Computed values

* MoRu3Ni2 in Amm2: r²SCAN unit cell volume 155.3 Å³, number of formula units Z 2
* TlBiTe2 in R-3m: SevenNet-0 (machine-learned potential) unit cell volume (hexagonal axes, Z = 3) 436.2 Å³
* rhombohedral Cl6PuRa in R-3: r²SCAN+rVV10 unit cell volume (hexagonal axes, Z = 3) 779.5 Å³
* orthorhombic PuS3TlZn in Cmcm: r²SCAN+rVV10 unit cell volume (24 atoms) 600.2 Å³
* trigonal NOPTh2 in P3m1: GGA-PBEsol unit cell volume (Z = 1) 93.88 Å³, volume per atom 18.78 Å³
* trigonal Cd3Mg3S5Se in P3m1: r²SCAN unit cell volume (Z = 1) 295.2 Å³
* tetragonal As2Pt4SbSr2 in I-4m2: r²SCAN unit cell volume (Z = 2) 395.6 Å³
* monoclinic S3Sc5Se3Y in Cm: GGA-PBEsol unit cell volume 454.8 Å³, number of formula units Z 2